Computed values

Crystal  Space group  Method  Root mean square Fermi velocity [10⁵ m/s]  ωp,a [eV]  Plasma frequency for light polarized along b [eV]  ħω_p,c [eV]
MgCu4As2  P42/mnm  r2SCAN  5.95  2.54  2.54  4.13
SrAu3Al3  Pmmn  r2SCAN  7.73  5.83  4.61  3.40
CoAl4  Imma  r2SCAN  6.20  5.41  3.33  3.92